First-principles data

When La₄Rh₄AlIn (space group C2/m) is calculated with SevenNet-l3i5 (machine-learned potential), the cell volume is 463.7 Å³ and the number of formula units Z is 2.